* Au4PdSn [P-1]: HSEsol volume per atom 17.2 A^3/atom